DFT results

Within r2SCAN+D4, PtB (No. 166) is found to have a magnetic moment of 0.00 μB per formula unit.
Within DFT-PBEsol, SmPd3Al9 (No. 155) (remark: 4f moments left out) is found to have a total magnetic moment per formula unit of 0.00 μB.